Computed values

| Formula | Space group | Method | States at Fermi level with spin-orbit coupling [per eV per atom] |
|---|---|---|---|
| GaIr2Li4Si | P-4m2 | r2SCAN | 0.29 |
| BeKTe3Ti | P21/m | r2SCAN+rVV10 | 0.11 |